When BaSrCu₄O₆ (C2/m, No. 12) is calculated with optB86b-vdW (remark: doubtful: it includes the strain energy of another functional's geometry), the energy of mixing ΔE_mix (reference states: SrCu₂O₃ and BaCu₂O₃, both in space group Cmmm) is 8.986 meV/atom.